First-principles data

Calculations on HgP2 in P6_3/mmc, No. 194 with r2SCAN+rVV10 yield a unit-cell volume of 135.0 Å³ and a number of atoms in the cell of 6.
With rMS-RPBEl, we obtain for AuBi in P2_1/m, No. 11 a cell volume (4 atoms) of 95.82 Å³ and a volume per atom of 23.96 Å³.
Calculations on TaNbN in Cm with DFT-PBE yield a volume of the conventional unit cell (Z = 6) of 244.0 Å³.
With DFT-PBEsol, we obtain for Sc4AlN5 in Immm a unit cell volume (20 atoms) of 212.6 Å³ and a volume per atom of 10.63 Å³.
With SCAN, we obtain for Ga2Sn2S5 in Pna2_1, No. 33 a conventional cell volume (36 atoms) of 860.0 Å³.
Calculations on MgAl2Se4 in I-42m, No. 121 with DFT-HSE06 yield a unit cell volume (14 atoms) of 355.1 Å³.
With r2SCAN+D4, we obtain for Ca2SF2 in P-3m1, No. 164 a cell volume of 85.68 Å³ and a number of atoms in the cell of 5.
Calculations on SnSiGe2S4Se4 in C2/m, No. 12 with rVV10 yield a volume of the unit cell of 543.4 Å³ and a number of formula units Z of 2.
Calculations on NaSnCl3 in Cmc2_1, No. 36 with DFT (LDA) yield a volume of the unit cell (20 atoms) of 512.8 Å³.
Calculations on HfTiN2 in P63/mmc with DFT-r2SCAN yield a unit cell volume of 85.52 Å³ and a number of formula units Z of 2.
With DFT-PBE, we obtain for Au4N3BrCl2 in C2 a unit cell volume (20 atoms) of 400.4 Å³.
Calculations on Ga5AlP2As4 in R3, No. 146 with DFT-HSE06 yield a cell volume (hexagonal axes) of 794.4 Å³ and a number of formula units Z of 3.
Calculations on ScPtCoCu in Pmmm with DFT-PBEsol yield a cell volume V of 54.53 Å³, a number of atoms in the cell of 4 and a volume per atom of 13.63 Å³.
With DFT-PBEsol, we obtain for HfZrPt2GaBi in I-4, No. 82 a cell volume V (Z = 4) of 499.8 Å³.
Calculations on SrCaCo4Ga3B in C2, No. 5 with DFT-r2SCAN yield a unit cell volume (Z = 2) of 329.5 Å³.
With Stillinger-Weber (force field), we obtain for Zn3S2Te in I-4m2, No. 119 a conventional cell volume (12 atoms) of 273.7 Å³ and a volume per atom of 22.81 Å³.